First-principles data

Compound; Space group; System; measured; Functional; Remark; Result
Ti3GeO8; C222, #21; Cl_O, Wyckoff position 8l (0.25, 0.46, 0.75); -; r2SCAN with HSE06 band edges; further charges may be stable; "zero-phonon line for hole capture in charge state 0 3.67 eV; Franck–Condon shift for hole capture at charge 0 0.66 eV; average phonon energy for hole capture in charge state 0 86 meV; Huang–Rhys factor S (lower bound, hole capture, q = 0) 7.6; classical barrier for nonradiative hole capture in charge state 0 3.46 eV; PL peak position for radiative hole capture by the 0 charge state 3.01 eV"
AlN; -; H_i–C_N pair; -; HSE; shallow levels aren't counted; minimum stable defect charge q -2 e
SiC; Pnnm, #58; (010) slab; SiC (phase not stated): surface ionisation energy 6.5 eV (approximate value); r²SCAN; -; surface ionization potential 5.72 eV
MgSc2O4; Fd-3m, #227; (100) slab; -; r²SCAN; may be polar; surface energy σ 1.98 J/m2
RuSi4P4; P1, #1; Ge_P, Wyckoff position 1a at (0.34, 0.23, 0.76), chemical potentials most favourable to the defect; -; r2SCAN with HSE06 band edges; -; defect formation energy ΔHD,q (q = -1, EF = EV) 2.05 eV
CsTmZnSe3; Cmcm, #63; Ba_Cs, in the growth regime where the defect forms most readily; -; r2SCAN+rVV10 with HSE06 band edges; -; defect formation energy at mid-gap 0.55 eV
Cs2Cu3SnF12; P21/c; -; -; r²SCAN; -; "rigidity modulus 18.9 GPa; modulus of elasticity in tension 47.6 GPa; ν 0.26; ρ 4.52 g/cc; bulk modulus under hydrostatic loading 32.1 GPa; AU 0.38"
BaF2(110) grown on BaSe(100); -; -; -; r2SCAN+rVV10 with HSE06 band edges; -; "ΔEv (BaF2 relative to BaSe) -4.70 eV; ΔEc (BaF2 relative to BaSe) 1.47 eV"
Rh6SiB2; Immm; -; -; r²SCAN; -; "ε2 at 0.5 eV excluding the intraband (Drude) term 109; ε2 at 0.75 eV excluding the intraband (Drude) term 68; ε2 at 1 eV excluding the intraband (Drude) term 47; ε2 at 1.25 eV excluding the intraband (Drude) term 36; ε2 at 1.5 eV excluding the intraband (Drude) term 30; ε2 at 2 eV excluding the intraband (Drude) term 24"
V3Ni12Al; P-6m2, #187; -; -; r²SCAN; -; "C11 378 GPa; C12 167 GPa; C13 134 GPa; C33 420 GPa; C44 85.9 GPa"
BeGeN2; Pna21; Be on Ge's site, in equilibrium with the phases into which the crystal would decompose; -; r2SCAN with HSE06 band edges; further charges may be stable; defect formation energy at mid-gap 1.19 eV
Sr2YAlS5; Cmc2_1, #36; -; -; r²SCAN; -; "largest linear electro-optic coefficient 1.64 pm/V; largest EO figure of merit n³r 17.1 pm/V; highest n³r normalized by the relative permittivity in the field direction 1.40 pm/V"
Rb2BaI4; I-42d, #122; -; -; r²SCAN; -; volume per atom 45.0 Å3/atom
Fe3Co; I4/mmm, #139; -; -; r2SCAN+SOC; -; "Co orbital moment for magnetization along the c axis 0.068 μ_B; orbital moment per Co atom (M ∥ a) 0.066 μ_B"
NaBaIF2; P4mm, #99; -; -; HSE; -; "calculated minimum direct band gap 5.53 eV; calculated energy gap including spin-orbit interaction 5.18 eV; calculated minimum vertical band gap in the presence of SOC 5.18 eV"
Zr3Hf2NbN6; P3m1, #156; -; -; PBEsol+DMFT; -; "long-time d-shell moment in the paramagnet (maximum over sites) 0.128 μ_B; largest instantaneous d-shell magnetic moment 1.609 μ_B; m*/m_band 1.040"